Within r2SCAN meta-GGA, monoclinic Ti₃Ta₂C₄ (C2/m, monoclinic) is found to have a ρ_calc of 8.84 g cm⁻³, an energy relative to competing phases of 35 meV atom⁻¹, a cohesive energy of 7.60 eV per atom and a total density of states (TDOS) at EF of 0.28 per eV per atom.

Within r2SCAN meta-GGA, B₄₀Mo₃₄Si₁₀W₁₆ glass (remark: a learned potential made the glass) is found to have a density d of 9.81 g cm⁻³.

trigonal SnBi₄Po₇ (P3̄m1, trigonal) was studied in r2SCAN+rVV10, where its ρ_calc equals 9.22 g cm⁻³, its energy relative to competing phases equals 4 meV atom⁻¹ and its cohesive energy equals 2.72 eV per atom.

orthorhombic Sr₄Mn₃O₁₀ (Cmce, orthorhombic) was studied in r2SCAN+U, where its ρ_calc equals 5.24 g cm⁻³ and its energy relative to competing phases equals 4 meV atom⁻¹.

rhombohedral La₃O₄F (R3̄m, rhombohedral) was studied in r2SCAN meta-GGA, where its ρ_calc equals 6.25 g cm⁻³, its energy relative to competing phases equals 45 meV atom⁻¹ and its cohesive energy equals 6.82 eV per atom.

Within r2SCAN meta-GGA, NiAs-type TiSb (P63/mmc) is found to have a ρ_calc of 6.39 g cm⁻³, an energy relative to competing phases of -54 meV atom⁻¹, a cohesive energy of 4.18 eV per atom and a total density of states (TDOS) at EF of 0.77 per eV per atom.

PdPt6Ge (Fmmm) was studied in r2SCAN meta-GGA (remark: elastically unstable), where its ρ_calc equals 18.4 g cm⁻³.

Within r2SCAN+rVV10, Ag(AsF6)F (Pnma) is found to have a ρ_calc of 4.12 g cm⁻³, an energy relative to competing phases of -8 meV atom⁻¹ and a cohesive energy of 3.38 eV per atom.